Cs2CoO3 (Cmcm); PBE; total magnetic moment per atom 0.00 μB/atom
bismuth tellurochloride (Amm2); r2SCAN+D4; total magnetic moment per atom 0.00 μB/atom
elpasolite K2NaNiF6; r2SCAN+U; total magnetic moment per atom 0.30 μB/atom
RuIrP (ruthenium iridium phosphide) (Pnma); r2SCAN; total magnetic moment per atom 0.00 μB/atom
KSn2Br5 (potassium tin bromide) (I4/mcm); r2SCAN; total magnetic moment per atom 0.00 μB/atom
intermetallic MnIr3Pt2Cu2 (P4mm); r2SCAN; total magnetic moment per atom 0.00 μB/atom
FeB2O4 (P-1); r2SCAN+U; total magnetic moment per atom 0.00 μB/atom
Hg3Po2Cl2 (I213); r2SCAN+rVV10; total magnetic moment per atom 0.00 μB/atom
SrYCuS3 (strontium yttrium copper sulfide) (Cmcm); HSE06; total magnetic moment per atom 0.00 μB/atom
Pt3Pb2Te2 (Pmmn); r2SCAN+rVV10; total magnetic moment per atom 0.00 μB/atom
Ti2Nb3Ni4Ir11 (P4/mmm); r2SCAN; total magnetic moment per atom 0.08 μB/atom
Pt2Si (Fm-3m); PBE; total magnetic moment per atom 0.00 μB/atom
Na2AuAs (sodium gold arsenide) (Cmcm); HSEsol; total magnetic moment per atom 0.00 μB/atom
LaPd2Pt (P4/mmm); r2SCAN; total magnetic moment per atom 0.00 μB/atom
intermetallic CePtSn (P63mc); r2SCAN; total magnetic moment per atom 0.00 μB/atom
Zn2In2S5 (R3m); r2SCAN+rVV10; total magnetic moment per atom 0.00 μB/atom
intermetallic La2Pt3Zn (P63/mmc); r2SCAN; total magnetic moment per atom 0.00 μB/atom
MoVS2Te2 (P3m1); LDA; total magnetic moment per atom 0.10 μB/atom
intermetallic MnNiPtCu (Pmmm); PBE; total magnetic moment per atom 1.08 μB/atom
Cs2KIrBr6 (cesium potassium iridium bromide) (Fm-3m); r2SCAN; total magnetic moment per atom 0.00 μB/atom
K2NaFeF6 double perovskite; PBE; total magnetic moment per atom 0.00 μB/atom
MnGeTe3 (R-3); r2SCAN; total magnetic moment per atom 0.80 μB/atom
Np2Rh10As7 (neptunium rhodium arsenide) (I4/mmm); PBE; total magnetic moment per atom 0.00 μB/atom
primitive tetragonal YRh4B4; r2SCAN; total magnetic moment per atom 0.00 μB/atom
Co3CdN (cobalt cadmium nitride) (Pm-3m); PBE; total magnetic moment per atom 0.65 μB/atom
intermetallic Hf3Nb2Ga3 (P63/mcm); r2SCAN; total magnetic moment per atom 0.00 μB/atom
Cs3Mn4Co4As7 (cesium manganese cobalt arsenide) (P4/mmm); r2SCAN; total magnetic moment per atom 0.09 μB/atom
KInBi2 (I4/mcm); r2SCAN+rVV10; total magnetic moment per atom 0.00 μB/atom
Fe4Br2Cl13 (P1); r2SCAN+rVV10; total magnetic moment per atom 0.00 μB/atom
NaLu2TaO6 (sodium lutetium tantalum oxide) (R3); r2SCAN+rVV10; total magnetic moment per atom 0.00 μB/atom
TlCuSe (thallium copper selenide) (Cmcm); r2SCAN+rVV10; total magnetic moment per atom 0.00 μB/atom
La3ThSb2 (lanthanum thorium antimonide) (P-4m2); r2SCAN; total magnetic moment per atom 0.21 μB/atom